DFT results

We ran DFT-r2SCAN on PrMo2Si2C (P4/mmm) and found that its unit cell volume is 97.08 Å³ and its number of formula units Z is 1. We ran DFT-r2SCAN on In<sub>2</sub>GaAs<sub>3</sub> (P3m1) and found that its unit cell volume (6 atoms) is 159.2 Å³ and its volume per atom is 26.54 Å³. We ran DFT-PBEsol on NaLiS<sub>2</sub> (P6<sub>3</sub>/mmc) and found that its cell volume V (8 atoms) is 152.8 Å³. We ran DFT-r2SCAN on Fe<sub>3</sub>Ge<sub>2</sub>As (P6/mmm) and found that its cell volume V is 176.9 Å³ and its number of atoms in the cell is 12. When HfSb (P6<sub>3</sub>/mmc) is calculated with DFT-r2SCAN, the volume of the unit cell (Z = 4) is 193.5 Å³ and the volume per atom is 24.19 Å³. We ran r2SCAN+rVV10 on Sr3SnGeN2 (P21/m) and found that its conventional cell volume is 330.4 Å³ and its number of formula units Z is 2. When K<sub>3</sub>Cu<sub>2</sub>Au<sub>11</sub> (P2<sub>1</sub>/m) is calculated with DFT-PBEsol, the cell volume V (32 atoms) is 654.1 Å³. When Al<sub>4</sub>AsP<sub>3</sub> (P-43m) is calculated with DFT-r2SCAN, the conventional cell volume is 168.4 Å³ and the number of atoms in the cell is 8. We ran DFT-PBE on YTe (P-6m2) and found that its unit cell volume is 58.96 Å³, its number of atoms in the cell is 2 and its volume per atom is 29.48 Å³. When Li<sub>2</sub>CuO<sub>2</sub> (Immm) is calculated with DFT-PBEsol, the conventional cell volume is 96.82 Å³, the number of formula units Z is 2 and the volume per atom is 9.682 Å³. We ran DFT-r2SCAN on Ni<sub>7</sub>Al (Fm-3m) and found that its volume of the unit cell is 344.0 Å³ and its number of atoms in the cell is 32. When Mn2PtZn (P4mm) is calculated with DFT-PBE (remark: not the ground state), the cell volume V is 56.63 Å³, the number of formula units Z is 1 and the volume per atom is 14.16 Å³. When BaSrPd<sub>2</sub>Pb<sub>6</sub> (Amm2) is calculated with MACE-MPA-0 (machine-learned potential), the volume of the unit cell (20 atoms) is 612.0 Å³. When Na<sub>2</sub>NiO<sub>2</sub> (Immm) is calculated with r2SCAN+rVV10, the cell volume (Z = 2) is 119.9 Å³. We ran DFT-r2SCAN on Y<sub>3</sub>O<sub>2</sub>(SeO<sub>3</sub>)<sub>2</sub>Cl (Pnma) and found that its volume of the unit cell (Z = 4) is 887.6 Å³ and its volume per atom is 15.85 Å³. When Cd<sub>3</sub>Zn<sub>2</sub>S<sub>5</sub> (R3m) is calculated with PET-OMat-S (machine-learned potential), the unit cell volume (hexagonal axes) is 711.1 Å³ and the number of formula units Z is 3.